PET-MAD-S 1.6+D3(BJ) (machine-learned potential) run on PSF3 in Pmn2_1 finished: bulk modulus = 8 GPa
r2SCAN+rVV10 run on Tl4SrCl6 in R-3c finished: density = 5.48 g/cm³, energy above competing phases = 55 meV/atom, cohesive energy = 3.38 eV/atom